Simulation summary

MgGeP [R-3m] by r²SCAN -> bulk resistivity times mean free path along the axis where the product is largest 576 ×10⁻¹⁶ Ω m²